DFT results

* α-scandium, -4.5% uniaxial strain along [0001]: PBE lowest optical phonon at the zone centre (negative if imaginary) 147.9 cm⁻¹
* CdInAlO<sub>4</sub> [R3m, no. 160]: PET-OMat-S (machine-learned potential) lowest optical phonon at the zone centre (negative if imaginary) 71.64 cm⁻¹, mean lattice thermal conductivity at 300 K 9.122 W/(m K), lattice thermal conductivity across the c axis at 300 K 12.09 W/(m K), lattice thermal conductivity along the c axis at 300 K 3.195 W/(m K), mean lattice thermal conductivity at 300 K with a single isotope of each element 9.253 W/(m K)
* MgCl<sub>2</sub> (magnesium chloride) [P4<sub>2</sub>/mnm, no. 136], +2% biaxial strain in the (001) plane: PBE lowest optical phonon at the zone centre (negative if imaginary) 38.45 cm⁻¹, mean electronic relative permittivity 2.935, long-wavelength refractive index (mean over directions) 1.713, birefringence (extraordinary less ordinary index) 0.012; vs measured: unstrained MgCl2 (chloromagnesite): refractive index = 1.675 (at 589 nm, single value)
* PtRh [P-3m1, no. 164]: r²SCAN lowest optical phonon at the zone centre (negative if imaginary) 34.78 cm⁻¹
* InAl2P2As [I-4m2], -3% biaxial strain in the (001) plane: PBEsol lowest optical phonon at the zone centre (negative if imaginary) 74.41 cm⁻¹, mean lattice thermal conductivity at 300 K 23.94 W/(m K), lattice thermal conductivity across the c axis at 300 K 27.27 W/(m K), mean lattice thermal conductivity at 300 K with a single isotope of each element 23.99 W/(m K)
* TiMo [Cmmm, no. 65]: PET-MAD-S 1.6 (machine-learned potential) lowest optical phonon at the zone centre (negative if imaginary) 169.6 cm⁻¹
* Ni<sub>6</sub>AuCu<sub>2</sub>Sn<sub>3</sub> [Immm, no. 71]: MACE-MPA-0 (machine-learned potential) lowest optical phonon at the zone centre (negative if imaginary) 47.16 cm⁻¹
* perovskite potassium vanadium trifluoride: PBEsol (remark: not the ground state) lowest optical phonon at the zone centre (negative if imaginary) 100.6 cm⁻¹